r2SCAN with HSE06 band edges run on triclinic Ca₄TiN₄ (No. 2), titanium-on-calcium antisite defect, 2i site at (0.26, 0.77, 0.52), under the growth conditions most favorable for the defect (remark: further charges may be stable) finished: E_form (E_F at midgap) = -0.65 eV
r2SCAN with HSE06 band edges run on monoclinic Al₄TiO₈ (No. 12), oxygen self-interstitial, at the chemical potential limit most favorable to the defect finished: E_form (E_F at midgap) = 3.42 eV
r2SCAN with HSE06 band edges run on monoclinic Ca₃Si₈P₁₄ (No. 14), germanium-for-phosphorus substitution, crystallographic site 4e at (0.42, 0.68, 0.72), synthesis conditions most favoring the defect finished: E_form (E_F at midgap) = 0.89 eV
r2SCAN with HSE06 band edges run on kotoite (magnesium orthoborate), beryllium-for-boron substitution, at the chemical potential limit most favorable to the defect finished: E_form (E_F at midgap) = 0.29 eV
r2SCAN with HSE06 band edges run on rhombohedral tristrontium tungstate (No. 148), lanthanum-for-strontium substitution, at the chemical potential limit most favorable to the defect (remark: further charges may be stable) finished: E_form (E_F at midgap) = -0.92 eV
r2SCAN+rVV10 with HSE06 band edges run on tetragonal Ca₄Bi₂O (No. 139), oxygen self-interstitial, at the chemical potential limit most favorable to the defect (remark: further charges may be stable) finished: E_form (E_F at midgap) = 1.68 eV
r2SCAN+rVV10 with HSE06 band edges run on tetragonal Rb₅LiO₂Te (No. 123), nitrogen-for-oxygen substitution, at the chemical potential limit most favorable to the defect finished: E_form (E_F at midgap) = 2.81 eV
r2SCAN with HSE06 band edges run on rhombohedral indium gallium zinc oxide (No. 160), iron-for-gallium substitution, at the chemical potential limit most favorable to the defect finished: E_form (E_F at midgap) = 0.09 eV
r2SCAN+rVV10 with HSE06 band edges run on CdI2-type nickel dioxide, fluorine-for-oxygen substitution, chemical potential limit: equilibrium with host decomposition phases (remark: further charges may be stable) finished: E_form (E_F at midgap) = 0.90 eV
r2SCAN with HSE06 band edges run on cubic YSc₃O₆ (No. 206), yttrium-on-scandium antisite defect, at the chemical potential limit most favorable to the defect finished: E_form (E_F at midgap) = 0.12 eV